{"formula": "P-6m2 MoP(10-10) on P42/mnm FeF2(001)", "xc": "r2SCAN+rVV10", "d_min (film–substrate) [Å]": 2.33, "dipole-induced potential shift at the interface [eV]": 1.63}